Computed values

PBEsol+DMFT run on MnFe₂Ni (I4/mmm) finished: electronic specific-heat coefficient γ = 60.92 mJ/(mol K²)
PBEsol+DMFT run on Cu2VTe3Se (Cm) finished: electronic specific-heat coefficient γ = 14.315 mJ/(mol K²)
PBEsol+DMFT run on LiAgCu₄Ga₂S₈ (Amm2), under 15 GPa pressure finished: electronic specific-heat coefficient γ = 21.98 mJ/(mol K²)
PBEsol+DMFT run on HfV2SnS8 (P2/m), on the lattice of TiV2SnS8 finished: electronic specific-heat coefficient γ = 46.92 mJ/(mol K²)
PBEsol+DMFT run on TiSnS₃Se (Imm2), (110) face, 5.0 Å thick film finished: electronic specific-heat coefficient γ = 3.348 mJ/(mol K²)
PBEsol+DMFT run on CsTlRuH₆ (F-43m) finished: electronic specific-heat coefficient γ = 13.707 mJ/(mol K²)
PBEsol+DMFT run on Co₂Pt₃Ni (P-3m1) finished: electronic specific-heat coefficient γ = 154.14 mJ/(mol K²)
PBEsol+DMFT run on GdRuSi (P4/nmm), (100) face, 4.2 Å thick film finished: electronic specific-heat coefficient γ = 8.382 mJ/(mol K²)
PBEsol+DMFT run on Ni4Au3 (I4/mmm), (100) surface, 4.1 Å film finished: electronic specific-heat coefficient γ = 148.05 mJ/(mol K²)
PBEsol+DMFT run on PrRhNiSnSb (P4/nmm) finished: electronic specific-heat coefficient γ = 7.240 mJ/(mol K²)
PBEsol+DMFT run on K2NiH4 (I4/mmm) finished: electronic specific-heat coefficient γ = 3.241 mJ/(mol K²)
PBEsol+DMFT run on TiIn (P2₁/m) finished: electronic specific-heat coefficient γ = 8.122 mJ/(mol K²)